Simulation summary

[r2SCAN+SOC] ErH3 (P-3c1), holes (remark: The undoped crystal's own electrons and holes change the coefficient by 10 μV/K or more up to 10¹⁹ per cm³ at 300 K, up to 10²⁰ at 600 K and up to 10²⁰ at 900 K, and the second set's often at heavier doping and lower temperature too. Those values hang on the gap, and on giving electrons and holes the same relaxation time. r2SCAN can close a real gap. In the DFT code and without spin-orbit coupling, HSE06 gives these bands a gap of 0.15 eV): thermoelectric power at 900 K and a carrier density of 1e+18 cm⁻³ = 11 μV K⁻¹, thermoelectric power at 900 K and a carrier density of 1e+19 cm⁻³ = 23 μV K⁻¹, thermoelectric power at 900 K and a carrier density of 1e+20 cm⁻³ = 89 μV K⁻¹
[r2SCAN] Pd₁₄NiV (P4/mmm): current spin polarisation P = 10 %
[r2SCAN+rVV10 with HSE06 band edges] Mo0.25W0.75S2 on MoTe2: barrier height for electrons going from the bottom layer to the top layer = -0.155 eV
[r2SCAN+rVV10] AgI(110) grown on HgCdTe₂(100) [zincblende (110)], fit 4 (remark: this method missed its lab check): barrier height for holes going from the film to the substrate = -0.03 eV, barrier height for electrons going from the substrate to the film = 1.47 eV
[r2SCAN] (110)-oriented WCs₂OF₆ surface (Cc): surface energy per unit area = 0.17 J/m^2
[r2SCAN] ordered AgIn₀.₅Ga₀.₅ (R3m): ⟨V_Bader⟩(Ag) = 19.2 Å3, ⟨V_Bader⟩(In) = 20.5 Å3, ⟨V_Bader⟩(Ga) = 16.7 Å3
[r2SCAN+U] Co₂ZnBaF₈ (P1̄): hull distance = 105 meV/atom, mass density = 4.58 g/cm³
[r2SCAN with HSE06 band edges] Sr4RhTaO8 (Cmmm), F on O's site, site 4i at 0 0.16 0, in the growth that favours it most: E_f(q = +1, E_F = E_VBM) = -0.53 eV, E_f(q = 0, E_F = E_VBM) = 1.78 eV, E_f(q = -1, E_F = E_VBM) = 4.20 eV
[r2SCAN+rVV10] barium trisulfide (Aea2): hull distance = 54 meV/atom, atomization energy per atom = 4.13 eV atom⁻¹, mass density = 3.49 g/cm³; vs experiment: BaS3 (P-421m): density = 3.94 g/cm³ (single crystal, X-ray density, X-ray diffraction)
[HSE06] RuLaBa₂O₆ (R3̄), +3% uniaxial strain along [0001]: net spin moment = 0.30 Bohr magnetons per atom
[PBEsol] Cu₃Ni₂ (C2/m): atomic volume = 10.9 Å3/atom
[r2SCAN] HfY₂S₅ (Pnma): elastic tensor component C11 = 135 GPa, elastic tensor component C12 = 68.6 GPa, elastic tensor component C13 = 56.4 GPa, elastic tensor component C22 = 175 GPa, elastic tensor component C23 = 59.8 GPa, elastic tensor component C33 = 152 GPa